First-principles data

| formula | symmetry | system | functional | remark | result |
|---|---|---|---|---|---|
| MoNiP | P-62m | (20-21) surface, no spin | r2SCAN | - | surface energy 2.12 J m-2 |
| triclinic C14H12MnN2O4S | #2 | - | r2SCAN+rVV10 shifted to the HSE06 gap | - | long-wavelength index of refraction 1.79; electronic part of the relative permittivity (εel) 3.19; real part of the complex refractive index at 589 nm 1.83; Δn(λ → ∞) 0.332; birefringence value (Δn) at λ = 589 nm 0.375; Abbe number Vd 24 |
| hexagonal YTeH | #187 | - | r2SCAN+rVV10 | - | ΔEf -1.38 eV atom⁻¹ |
| orthorhombic BaCuTiS3 | #63 | - | r2SCAN | - | mean combined spin moment of each Ti atom and the polarization it induces 1 μ_B |
| KO | C2/m | - | G0W0+BSE | - | Eb (lowest direct exciton) 2.386 eV; photon energy of the first optically allowed exciton resonance 3.799 eV |
| monoclinic Ca2YSbO6 | #7 | at a temperature of 300 K | r2SCAN | - | lattice thermal conductivity κL in the a direction 1.4 W/mK; κph ∥ b 1.6 W/mK; κph ∥ c 1.5 W/mK |
| monoclinic Pd4Cu3Sn2 | #12 | biaxially strained by +1% in the (100) plane | HISS | - | theoretical E_gap 0.00 eV |
| ZnSn0.125Ge0.875As2 | #122 | random-alloy phase | HSE06 | - | theoretical E_gap 1.03 eV |
| rhombohedral Li2SrZnF6 | #146 | - | r2SCAN | - | electron effective mass 0.62 m₀ |
| rhombohedral Cu3TeS3Cl | #160 | (11-20)-oriented surface, top layer half a plane of S, then Cu, from the bulk band edges | HSE06 | - | E_vac − E_CBM 4.10 eV |
| tetragonal BaMgPd | #129 | - | r2SCAN | metallic, and in good metals electrons carry most of the heat | ratio of bulk modulus to shear modulus 1.76; vl 2.86 km/s; speed of sound (transverse waves) 1.63 km/s; average sound velocity 1.81 km/s; θD 176 K; κ_min 0.36 W/mK |
| orthorhombic La2In3Ge3 | #47 | - | r2SCAN | - | shortest In–Ge distance 3.12 Å; shortest La–Ge distance 3.12 Å; nearest-neighbour spacing d(In–In) 3.25 Å |
| monoclinic LiO | #12 | 1.5 GPa | HSE06+BSE | - | Eb (lowest direct exciton) 2.801 eV; photon energy of the first optically allowed exciton resonance 4.357 eV |
| trigonal SrMgIn2Zn2 | #164 | - | HSE03 | - | N(E) within ~0.2 eV of EF 0.355 states/eV per atom |
| Ca3IrAg | Fmmm | - | r2SCAN | - | N_3d(EF) of Ca in states/(eV·Ca atom) 0.34; N_5d(EF) of Ir in states/(eV·Ir atom) 0.19; N_4d(EF) of Ag in states/(eV·Ag atom) 0.024 |
| orthorhombic FrAuS | #63 | - | r2SCAN | - | ρ 6.328 g/cm^3; nearest-neighbor distance averaged over all atoms 2.750 Å; lattice constant a 5.361 Å; b lattice parameter 15.23 Å; c-axis lattice parameter 5.810 Å; average Au-site bond length (2 nearest neighbors) 2.336 Å |